NaBeAs in P63/mmc by MS0 => volume of the unit cell 111.8 Å³, number of formula units Z 2, volume per atom 18.63 Å³
Ga2Al8P4SbAs5 in C2 by MACE-MPA-0 (machine-learned potential) => volume of the unit cell 912.6 Å³, number of formula units Z 2
TiMoSe4 in P-6m2 by DFT-LDA => volume of the unit cell 120.5 Å³, number of formula units Z 1, volume per atom 20.08 Å³
ClHI2Rb4 in Cmmm by DFT (PBEsol) => volume of the unit cell (16 atoms) 682.4 Å³
TiNbMoGa in P4mm by r2SCAN meta-GGA => volume of the unit cell (4 atoms) 64.58 Å³, volume per atom 16.14 Å³
CrO6Sc2 in I-42m by PET-MAD-S 1.6 (machine-learned potential) => volume of the unit cell (Z = 2) 207.9 Å³, volume per atom 11.55 Å³
TlAgSe2 in P-31m by r2SCAN meta-GGA => volume of the unit cell 680.2 Å³, number of formula units Z 6
Ga5Tb3 in Pnma by r2SCAN meta-GGA => volume of the unit cell (32 atoms) 675.5 Å³
CaSb2ThZr2 in Pmma by r²SCAN+rVV10 => volume of the unit cell (12 atoms) 321.6 Å³, volume per atom 26.80 Å³
AsC2Hf4In in P-6m2 by DFT (PBEsol) => volume of the unit cell 130.7 Å³, number of formula units Z 1
CaFeSn in P4/nmm by PET-OMat-S (machine-learned potential) => volume of the unit cell (Z = 2) 140.3 Å³, volume per atom 23.39 Å³
Sc3Th5 in P4/mmm by r2SCAN meta-GGA => volume of the unit cell 237.1 Å³, number of atoms in the cell 8
AcO3Ti in Pm-3m by r²SCAN+rVV10 => volume of the unit cell (Z = 1) 63.20 Å³
Fe5O12V3 in C2 by r²SCAN+U => volume of the unit cell (40 atoms) 437.2 Å³
H4HfV2 in I41/a by DFT (PBE) => volume of the unit cell (28 atoms) 229.7 Å³, volume per atom 8.205 Å³
CuEuP in P63/mmc by r2SCAN meta-GGA => volume of the unit cell 116.4 Å³, number of atoms in the cell 6